Calculated properties

| crystal | symmetry | functional | result |
|---|---|---|---|
| Au4InGa2 | R-3m | DFT-r2SCAN | unscreened Drude plasma energy 7.31 eV; minimum Drude plasma frequency over polarization directions 6.78 eV; plasmonic quality factor −ε1/ε2 at 633 nm 1.4; opaque-surface solar absorptance α_sol 17 %; daylight transmission at 10 nm thickness 22 %; energy width ΔE of the hyperbolic window 0.00 eV |
| GaPTa₄ | P4/mcc, no. 124 | DFT-r2SCAN | unscreened Drude plasma energy 2.65 eV; first (lowest) plasmon energy 20.89 eV; opaque-surface solar absorptance α_sol 43 %; daylight transmission at 10 nm thickness 18 %; energy width ΔE of the hyperbolic window 0.00 eV; average interband dielectric loss factor ε″ over the 800–2500 nm band 38 |